DFT results

- non-crystalline Ge25Si13Te52Se10: r²SCAN with HSE06's shift (remark: a learned potential made the glass; this method failed a lab check: Tauc gap, between like materials) theoretical Tauc optical gap 0.746 eV